DFT results

[BSE on r2SCAN] orthorhombic yttrium orthoaluminate: linear dichroism of the O K edge = 1.34 Mb, depth of the O K edge's first peak under the conduction band by the Bethe-Salpeter equation = 0.7 eV